Computed values

lanthanum gallium oxide (LaGaO<sub>3</sub>) (space group Imma, No. 74)
functional: PBEsol
theoretical density: 7.289 g/cm3
average nearest-neighbor distance: 2.054 Å
length of lattice vector a: 5.466 Å
unit cell dimension b: 7.735 Å
cell length c: 5.531 Å
average of the 6 shortest interatomic distances from the Ga site: 1.975 Å
experiment: LaGaO3 (perovskite, Pnma): density 7.208 g/cm³ (from unit-cell volume)

PbCu2O2 (space group C2/c)
functional: r²SCAN+rVV10
theoretical density: 8.28 g/cm3
E<sub>compound</sub> − E<sub>competing</sub> phases: 18 meV per atom
E<sub>coh</sub>: 4.20 eV/atom